DFT results

Calculations on Mo2C (111) (ζ-Fe2N structure) with a Sr (001) overlayer with r²SCAN+rVV10 yield a work of separation of 1.87 J/m², a work of adhesion (at most twice the metal's surface energy) of 0.837 J/m², a contact angle of 0 degrees and a spacing of 1.63 Å.

With r²SCAN+U, we obtain for MnIn2CrO6 (space group P1) a Neel temperature of 69 K, a mean field temperature of 106 K, a Curie Weiss temperature of 79 K, a magnon bandwidth of 31 meV, a fastest magnon speed of 2.0 km/s and a slowest magnon speed of 1.1 km/s.

Calculations on R-3m B(01-12) on Pna21 CdP2(010) with r²SCAN+rVV10 yield a work of separation of 2.31 J/m², a shortest distance across of 1.94 Å and an interface dipole of 1.50 eV.

Calculations on Cs2CuScBr6 (space group Fm-3m, cubic) with r²SCAN+rVV10 yield a theoretical band gap of 2.0 eV.

With r²SCAN, we obtain for CaCu6Ge2 (space group P4/mmm) a mean Bader basin volume (Ca) of 13.5 Å³, a mean Bader basin volume (Cu) of 13.0 Å³ and a mean Bader basin volume (Ge) of 20.4 Å³.

With r²SCAN, we obtain for CaIr2Si (space group I41/amd, tetragonal) (remark: metallic, and in good metals electrons carry most of the heat) a bulk over shear modulus of 2.48, a longitudinal sound speed of 4.84 km/s, a transverse sound speed of 2.47 km/s, a mean sound speed of 2.77 km/s, a Debye temperature of 315 K and a minimum lattice thermal conductivity of 0.79 W/(m K).

With r²SCAN+rVV10, we obtain for Ba5In4Te4Se7 (space group Imm2, orthorhombic) a mean electron mass of 0.24 m_e.

With r²SCAN, we obtain for Ca3Zn2Si2 (space group C2/m, monoclinic) a resistivity times mean free path along worst axis of 63.0 ×10⁻¹⁶ Ω m².

With r²SCAN+D3(BJ), we obtain for SnTi3S8 (space group R-3m, rhombohedral) an energy of formation of -1.3 eV/atom.

With r²SCAN, we obtain for rock salt zirconium carbide a strongest Raman line efficiency of 0 ×10⁻⁹ per cm per sr and a total Raman efficiency of 0 ×10⁻⁹ per cm per sr.

Calculations on Ce3SbSe2 (space group P-3m1, trigonal) with r²SCAN+rVV10 yield an energy of formation of -1.9 eV/atom.

With r²SCAN+rVV10, we obtain for Tl2Pb2Se3 (space group C2/m) an electrons per atom (filled shells, Se 4p) of 4.5 and a band centre from the valence band top (filled shells, Se 4p) of -2.37 eV.

Calculations on Sr2Zr3O8 (space group C2/m, monoclinic) with MACE-MPA-0 (machine-learned potential) yield an energy of formation of -3.4 eV/atom.

Calculations on boron oxide (space group R-3, rhombohedral) with r²SCAN+rVV10 yield an exfoliation energy of 19.1 meV/Å².

Calculations on VZnAl2 (space group I-4m2) with WC yield an energy of formation of -0.2 eV/atom.

Calculations on CaPO3F·2H2O (space group P-1, triclinic) with r²SCAN+rVV10 yield an energy above hull of 27 meV/atom, a cohesive energy of 4.62 eV/atom and a density of 2.44 g/cm³.

Calculations on TiTa3 (space group P4/mmm, tetragonal) with r²SCAN yield a shear modulus of 51.5 GPa, a Young's modulus of 140 GPa, a Poisson ratio of 0.36, a density of 13.7 g/cm³, a hydrostatic bulk modulus of 166 GPa and a universal anisotropy index of 0.29.

Calculations on the (110) surface plane of NpPt (space group Cmcm, orthorhombic) (terminated by Np over Pt) with r²SCAN yield a moment within spheres of topmost atoms (Np) of 3.76 μB.

Calculations on NbV2Mn3 (space group P4/mmm, tetragonal) with r²SCAN yield a net moment of 0.0 μB/atom.

With r²SCAN+U+rVV10, we obtain for K3MgMn2Cl9 (space group P-3m1) a mean electron mass of 4.30 m_e.

Calculations on indium antimonide (space group P4/nmm, tetragonal) with LDA (VWN) yield a density of states within about 0.4 eV of the Fermi level of 0.362 states/eV per atom.

With r²SCAN+rVV10, we obtain for PbPtO2 (space group Pccm, orthorhombic) a shear modulus of 24 GPa and a Young's modulus of 67 GPa.

Calculations on ordered In0.5Al0.5As0.75Sb0.25 (space group R3m, rhombohedral) (+1% uniaxial strain along [1-100]) with rev-vdW-DF2 yield an energy relative to the unstrained cell of 0.362 meV/atom and a uniaxial stress, positive in tension of 0.570 GPa.

With r²SCAN, we obtain for LaSe2F (space group P-1) a distance to the next valence band of 0.51 eV.